Ta$_{2}$Ni on Si(001) was studied in r²SCAN with HSE06 band edges (remark: this method failed its lab check), where its electron Schottky barrier equals 0.47 eV and its hole Schottky barrier equals 0.65 eV.